C₁₂H₈N₂NaO₈P (space group No. 2) / r²SCAN+rVV10 / Vzz at the Na nucleus: 1.34 ×10²¹ V/m² / EFG asymmetry parameter η at the Na site: 0.99 / magnitude of e²qQ/h at the Na site: 3.37 MHz / highest Na NQR frequency: 1.94 MHz / Vzz at the P nucleus: -8.78 ×10²¹ V/m² / EFG asymmetry parameter η at the P site: 0.26
Sc₃Au₂In (space group No. 164) / r2SCAN / Vzz at the In nucleus: -6.26 ×10²¹ V/m² / EFG asymmetry parameter η at the In site: 0.00 / magnitude of e²qQ/h at the In site: 117 MHz / highest In NQR frequency: 19.5 MHz
NbVMn2 (space group Pmma) / r2SCAN / Vzz at the Nb nucleus: 1.05 ×10²¹ V/m² / EFG asymmetry parameter η at the Nb site: 0.44 / magnitude of e²qQ/h at the Nb site: 8.15 MHz / highest Nb NQR frequency: 1.34 MHz / Vzz at the V nucleus: 0.40 ×10²¹ V/m² / EFG asymmetry parameter η at the V site: 0.13
AgIn₈Bi₂ (space group No. 12) / r2SCAN / Vzz at the Ag nucleus: -5.79 ×10²¹ V/m² / EFG asymmetry parameter η at the Ag site: 0.93 / Vzz at the Bi nucleus: 22.9 ×10²¹ V/m² / EFG asymmetry parameter η at the Bi site: 0.16 / magnitude of e²qQ/h at the Bi site: 234 MHz / highest Bi NQR frequency: 38.9 MHz
IrPtCu₂ (space group No. 166) / r2SCAN / Vzz at the Cu nucleus: -2.06 ×10²¹ V/m² / EFG asymmetry parameter η at the Cu site: 0.00 / magnitude of e²qQ/h at the Cu site: 11.0 MHz / highest Cu NQR frequency: 5.49 MHz
HfRh₂Au (space group No. 123) / r2SCAN / Vzz at the Hf nucleus: -2.32 ×10²¹ V/m² / EFG asymmetry parameter η at the Hf site: 0.00 / magnitude of e²qQ/h at the Hf site: 189 MHz / highest Hf NQR frequency: 40.5 MHz / Vzz at the Rh nucleus: -5.11 ×10²¹ V/m² / EFG asymmetry parameter η at the Rh site: 0.20
Cs₂B₂S₇ (space group No. 15) / r²SCAN+rVV10 / Vzz at the Cs nucleus: 3.98 ×10²¹ V/m² / EFG asymmetry parameter η at the Cs site: 0.49 / magnitude of e²qQ/h at the Cs site: 0.330 MHz / highest Cs NQR frequency: 0.069 MHz / Vzz at the B nucleus: -0.22 ×10²¹ V/m² / EFG asymmetry parameter η at the B site: 0.95
ScHf₅Fe₄ (space group No. 123) / r2SCAN / Vzz at the Sc nucleus: -0.93 ×10²¹ V/m² / EFG asymmetry parameter η at the Sc site: 0.00 / magnitude of e²qQ/h at the Sc site: 4.95 MHz / highest Sc NQR frequency: 1.06 MHz
Ba₂HfIrO₆ (space group No. 225) / r2SCAN / Vzz at the Ba nucleus: 0.00 ×10²¹ V/m² / Vzz at the Hf nucleus: 0.00 ×10²¹ V/m² / Vzz at the Ir nucleus: 0.00 ×10²¹ V/m² / Vzz at the O nucleus: 7.98 ×10²¹ V/m² / EFG asymmetry parameter η at the O site: 0.00 / magnitude of e²qQ/h at the O site: 4.94 MHz
HfSb (space group P213) / r2SCAN / Vzz at the Hf nucleus: 6.67 ×10²¹ V/m² / EFG asymmetry parameter η at the Hf site: 0.00 / magnitude of e²qQ/h at the Hf site: 543 MHz / highest Hf NQR frequency: 116 MHz / Vzz at the Sb nucleus: -5.04 ×10²¹ V/m² / EFG asymmetry parameter η at the Sb site: 0.00
Nb₃Cu₄Si₄ (space group No. 71) / r2SCAN / Vzz at the Cu nucleus: -2.04 ×10²¹ V/m² / EFG asymmetry parameter η at the Cu site: 0.07 / magnitude of e²qQ/h at the Cu site: 10.9 MHz / highest Cu NQR frequency: 5.44 MHz
PdPt₇Si₂ (space group No. 139) / r2SCAN / Vzz at the Pd nucleus: -1.97 ×10²¹ V/m² / EFG asymmetry parameter η at the Pd site: 0.00 / magnitude of e²qQ/h at the Pd site: 31.5 MHz / highest Pd NQR frequency: 9.45 MHz / EFG asymmetry parameter η at the Si site: 0.00
K₂ZrI₂Cl₄ (space group No. 139) / r²SCAN+rVV10 / Vzz at the K nucleus: 0.78 ×10²¹ V/m² / EFG asymmetry parameter η at the K site: 0.00 / magnitude of e²qQ/h at the K site: 1.14 MHz / highest K NQR frequency: 0.568 MHz / Vzz at the Zr nucleus: 9.86 ×10²¹ V/m² / EFG asymmetry parameter η at the Zr site: 0.00
PbVO3 (space group P4mm) / r²SCAN+U / Vzz at the Pb nucleus: -22.7 ×10²¹ V/m² / EFG asymmetry parameter η at the Pb site: 0.00 / Vzz at the V nucleus: 9.71 ×10²¹ V/m² / EFG asymmetry parameter η at the V site: 0.00 / magnitude of e²qQ/h at the V site: 12.2 MHz / highest V NQR frequency: 2.62 MHz
AlTaO4 (space group Pnc2) / r2SCAN / Vzz at the Al nucleus: -1.21 ×10²¹ V/m² / EFG asymmetry parameter η at the Al site: 0.50 / magnitude of e²qQ/h at the Al site: 4.30 MHz / highest Al NQR frequency: 1.24 MHz / Vzz at the Ta nucleus: 31.9 ×10²¹ V/m² / EFG asymmetry parameter η at the Ta site: 0.09
BaIn₂Sn₂ (space group No. 139) / r2SCAN / Vzz at the Ba nucleus: -0.93 ×10²¹ V/m² / EFG asymmetry parameter η at the Ba site: 0.00 / magnitude of e²qQ/h at the Ba site: 5.31 MHz / highest Ba NQR frequency: 2.66 MHz / Vzz at the In nucleus: -6.42 ×10²¹ V/m² / EFG asymmetry parameter η at the In site: 0.00